compound  space group  method  remark  result
Ba₂ErPaO₆  C2/m, no. 12  r2SCAN+rVV10  -  cell volume V (20 atoms) 327.4 Å³
Ti₂NbN₃  Immm, no. 71  r²SCAN  -  cell volume V (Z = 2) 118.9 Å³
vacancy-ordered double perovskite Rb2TiCl6  Fm-3m  r²SCAN  -  cell volume V (36 atoms) 994.1 Å³
Th₅Sn₃  P6₃/mcm, no. 193  SevenNet-l3i5 (machine-learned potential)  -  cell volume V 497.5 Å³; number of formula units Z 2; volume per atom 31.09 Å³
K₂TeBr₃Cl₃  Cm, no. 8  PBEsol+D3(BJ)  -  cell volume V (18 atoms) 500.6 Å³; volume per atom 27.81 Å³
Cs2CaZn2Se3S  Cm  PBEsol  -  cell volume V (18 atoms) 501.6 Å³
C₆H₆S₆  P2₁/c, no. 14  r2SCAN+D4  -  cell volume V (Z = 2) 483.0 Å³; volume per atom 13.42 Å³
ordered Sn₀.₁Ge₀.₃Si₀.₆  R3m, no. 160  MACE-MPA-0 (machine-learned potential)  -  cell volume V (hexagonal axes) 679.0 Å³; number of atoms in the cell 30
Ba₃OTe₂  P-3m1, no. 164  r²SCAN  -  cell volume V (6 atoms) 209.3 Å³; volume per atom 34.88 Å³
Sr₂MgPt₃Al₄  P-4m2, no. 115  r²SCAN  -  cell volume V 205.0 Å³; number of formula units Z 1; volume per atom 20.50 Å³
Si₂P₃H  Cmc2₁, no. 36  r²SCAN  -  cell volume V 433.2 Å³; number of formula units Z 4
ReNiSn  F-43m, no. 216  PET-OMat-S (machine-learned potential)  -  cell volume V 207.3 Å³; number of atoms in the cell 12; volume per atom 17.27 Å³
CoPt₃Mn₄  C2/m, no. 12  PBEsol  not the ground state  cell volume V 218.4 Å³; number of atoms in the cell 16; volume per atom 13.65 Å³
NH4MnF3  Pnma  r2SCAN+U  -  cell volume V 302.8 Å³; number of formula units Z 4
As₂S  C2/c, no. 15  r²SCAN  -  cell volume V 705.6 Å³; number of atoms in the cell 24; volume per atom 29.40 Å³
YGaI  P-3m1  r2SCAN+rVV10  -  cell volume V 171.7 Å³; number of atoms in the cell 6; volume per atom 28.61 Å³
Pb4MgS3Se2  I4mm  HSE06  -  cell volume V (20 atoms) 525.8 Å³; volume per atom 26.29 Å³
Mn5CdO8  F222  PBE+U  -  cell volume V 683.2 Å³; number of formula units Z 4
ReAlGe  P4/nmm  PBEsol  -  cell volume V (Z = 2) 85.60 Å³; volume per atom 14.27 Å³
Mn₂Zr₆N₇  P4/mmm, no. 123  r²SCAN  -  cell volume V 185.4 Å³; number of formula units Z 1
CdSn₃S₄  R-3m, no. 166  PBE  -  cell volume V (hexagonal axes, Z = 3) 573.8 Å³
LuB₃O₆  Cc, no. 9  r²SCAN  -  cell volume V (Z = 4) 418.0 Å³; volume per atom 10.45 Å³
Rb₂AgMn₃F₁₂  R-3m, no. 166  PBE+U  -  cell volume V (hexagonal axes) 892.6 Å³; number of formula units Z 3
GaGe₂SbTe₅  P3m1, no. 156  r2SCAN+rVV10  -  cell volume V (9 atoms) 254.0 Å³; volume per atom 28.22 Å³
Nb3Ru6AlNi2  Immm  r²SCAN  -  cell volume V (24 atoms) 339.2 Å³
inverse perovskite Sc₃AlN  -  r²SCAN  -  cell volume V 85.40 Å³; number of atoms in the cell 5
KNbO₃  Pm-3m, no. 221  vdW-DF-cx  -  cell volume V 65.31 Å³; number of atoms in the cell 5
NaFeO₃  R-3, no. 148  PBE  -  cell volume V (hexagonal axes, Z = 6) 340.5 Å³
CaAl₄O₇  C2/c, no. 15  HSE06  -  cell volume V (Z = 4) 597.1 Å³
C5H6O4  P-1  r2SCAN+rVV10  -  cell volume V 268.8 Å³; number of atoms in the cell 30
Hf₄TeS  Amm2, no. 38  PET-OMat-S (machine-learned potential)  -  cell volume V 257.8 Å³; number of formula units Z 2
Zr₂Sn  I4/mcm, no. 140  r²SCAN  -  cell volume V 274.9 Å³; number of formula units Z 4